When orthorhombic ZnSrBaS3 (#62) (600 K) is calculated with r2SCAN+rVV10, the third-order anharmonic force in classically sampled thermal configurations as a percent of the harmonic force is 27, the percentage contribution of four-phonon processes to the scattering of heat-carrying phonons is 9 and the 100 × κC/(κP + κC) is 16.
We ran r2SCAN shifted to the HSE06 gap with spin–orbit coupling on Cs2NaIrF6 (R-3m) and found that its refractive index n (λ → ∞) is 1.57, its high-frequency relative permittivity is 2.45, its refractive index at 589 nm is 1.58, its static electronic birefringence is 0.003, its birefringence at 589 nm is 0.003 and its Abbe no. is 75.
We ran r2SCAN on monoclinic BiSn2In6 (#15) and found that its DOS at the Fermi level is 0.44 per eV per atom.
When monoclinic VCsP2S7 (#5) is calculated with r2SCAN, the mean combined spin moment of each V atom and the polarization it induces is 2 μB.